Simulation summary

the Bethe-Salpeter equation for an X-ray absorption spectrum (on r2SCAN's bands) run on (SF3)(BF4) [I222], element: S finished: BSE-calculated cross-section σ at the first peak of the sulfur K-edge NEXAFS spectrum = 1.48 Mb